DFT results

In3Sn3Se8 (space group R-3m) by r2SCAN+rVV10 -> states at the Fermi level per eV per atom of its element (In 5s) 0.080, states at the Fermi level per eV per atom of its element (In 5p) 0.066, states at the Fermi level per eV per atom of its element (Sn 5s) 0.57, states at the Fermi level per eV per atom of its element (Sn 5p) 0.040, states at the Fermi level per eV per atom of its element (Se 4p) 0.52
PdSc2Si3 (space group #69) by r2SCAN -> states at the Fermi level per eV per atom of its element (Sc 3d) 0.86, states at the Fermi level per eV per atom of its element (Pd 4d) 0.18, states at the Fermi level per eV per atom of its element (Si 3p) 0.16
Be17Os3 (space group #204) by r2SCAN -> states at the Fermi level per eV per atom of its element (Os 5d) 0.36
CuGaSe4Zn2 (space group #160) by r2SCAN -> states at the Fermi level per eV per atom of its element (Cu 3d) 0.30, states at the Fermi level per eV per atom of its element (Zn 3d) 0.002, states at the Fermi level per eV per atom of its element (Ga 4s) 0.42, states at the Fermi level per eV per atom of its element (Ga 4p) 0.21, states at the Fermi level per eV per atom of its element (Se 4p) 0.20
CrTa2Ti (space group #123) by r2SCAN -> states at the Fermi level per eV per atom of its element (Ti 3d) 1.48, states at the Fermi level per eV per atom of its element (Ta 5d) 0.84, states at the Fermi level per eV per atom of its element (Cr 3d) 1.13
MgZnAl4 (space group Cmc21) by r2SCAN -> states at the Fermi level per eV per atom of its element (Zn 3d) 0.014, states at the Fermi level per eV per atom of its element (Al 3p) 0.30
La3Ni (space group #63) by r2SCAN -> states at the Fermi level per eV per atom of its element (La 5d) 1.23, states at the Fermi level per eV per atom of its element (La 4f) 0.13, states at the Fermi level per eV per atom of its element (Ni 3d) 0.39
Fe5Hf6Mn (space group #71) by r2SCAN -> states at the Fermi level per eV per atom of its element (Hf 5d) 0.11, states at the Fermi level per eV per atom of its element (Mn 3d) 0.27, states at the Fermi level per eV per atom of its element (Fe 3d) 0.17
V2MoSi6 (space group C222) by r2SCAN -> states at the Fermi level per eV per atom of its element (V 3d) 1.12, states at the Fermi level per eV per atom of its element (Mo 4d) 0.56, states at the Fermi level per eV per atom of its element (Si 3p) 0.071
As4Hf3NiPd3 (space group #6) by r2SCAN -> states at the Fermi level per eV per atom of its element (Hf 5d) 0.11, states at the Fermi level per eV per atom of its element (Ni 3d) 0.12, states at the Fermi level per eV per atom of its element (Pd 4d) 0.047, states at the Fermi level per eV per atom of its element (As 4s) 0.003, states at the Fermi level per eV per atom of its element (As 4p) 0.050
Sc2Rh3In (space group P4/mmm) by r2SCAN -> states at the Fermi level per eV per atom of its element (Sc 3d) 0.28, states at the Fermi level per eV per atom of its element (Rh 4d) 0.26, states at the Fermi level per eV per atom of its element (In 5s) 0.020, states at the Fermi level per eV per atom of its element (In 5p) 0.19
BaGeMg2Pt (space group #107) by r2SCAN -> states at the Fermi level per eV per atom of its element (Ba 5d) 0.67, states at the Fermi level per eV per atom of its element (Pt 5d) 0.14, states at the Fermi level per eV per atom of its element (Ge 4s) 0.033, states at the Fermi level per eV per atom of its element (Ge 4p) 0.60
Ge2Li2Rh (space group #166) by r2SCAN -> states at the Fermi level per eV per atom of its element (Rh 4d) 0.32, states at the Fermi level per eV per atom of its element (Ge 4s) 0.036, states at the Fermi level per eV per atom of its element (Ge 4p) 0.37
Nb2As (space group Pnma) by r2SCAN -> states at the Fermi level per eV per atom of its element (Nb 4d) 0.69, states at the Fermi level per eV per atom of its element (As 4s) 0.017, states at the Fermi level per eV per atom of its element (As 4p) 0.088
Ca2Ni9Zr (space group #166) by r2SCAN -> states at the Fermi level per eV per atom of its element (Ca 3d) 0.21, states at the Fermi level per eV per atom of its element (Zr 4d) 0.61, states at the Fermi level per eV per atom of its element (Ni 3d) 0.65
Cd2F9K3Li (space group #164) by r2SCAN -> states at the Fermi level per eV per atom of its element (Cd 4d) 0.29, states at the Fermi level per eV per atom of its element (F 2p) 0.23
Fe4Si4Ti3 (space group #71) by r2SCAN -> states at the Fermi level per eV per atom of its element (Ti 3d) 0.79, states at the Fermi level per eV per atom of its element (Fe 3d) 0.63, states at the Fermi level per eV per atom of its element (Si 3p) 0.13
BaMg2Sc (space group #123) by r2SCAN -> states at the Fermi level per eV per atom of its element (Ba 5d) 1.05, states at the Fermi level per eV per atom of its element (Sc 3d) 1.22
Mn3Sn (space group Pmmn) by r2SCAN -> states at the Fermi level per eV per atom of its element (Mn 3d) 0.78, states at the Fermi level per eV per atom of its element (Sn 5s) 0.011, states at the Fermi level per eV per atom of its element (Sn 5p) 0.095
Cu2AgZn2 (space group P4/mbm) by r2SCAN -> states at the Fermi level per eV per atom of its element (Cu 3d) 0.060, states at the Fermi level per eV per atom of its element (Ag 4d) 0.035, states at the Fermi level per eV per atom of its element (Zn 3d) 0.006
Ga12La4Ni (space group #229) by r2SCAN -> states at the Fermi level per eV per atom of its element (La 5d) 0.23, states at the Fermi level per eV per atom of its element (La 4f) 0.063, states at the Fermi level per eV per atom of its element (Ni 3d) 0.20, states at the Fermi level per eV per atom of its element (Ga 4s) 0.041, states at the Fermi level per eV per atom of its element (Ga 4p) 0.14
Co3Ga4Ni (space group #123) by r2SCAN -> states at the Fermi level per eV per atom of its element (Co 3d) 0.51, states at the Fermi level per eV per atom of its element (Ni 3d) 0.47, states at the Fermi level per eV per atom of its element (Ga 4s) 0.020, states at the Fermi level per eV per atom of its element (Ga 4p) 0.15
CoAl2 (space group Fddd) by r2SCAN -> states at the Fermi level per eV per atom of its element (Co 3d) 0.87, states at the Fermi level per eV per atom of its element (Al 3p) 0.24
LaEu3Al8 (space group R3m) by r2SCAN -> states at the Fermi level per eV per atom of its element (La 5d) 0.58, states at the Fermi level per eV per atom of its element (La 4f) 0.059, states at the Fermi level per eV per atom of its element (Eu 5d) 0.50, states at the Fermi level per eV per atom of its element (Eu 4f) 0.52, states at the Fermi level per eV per atom of its element (Al 3p) 0.24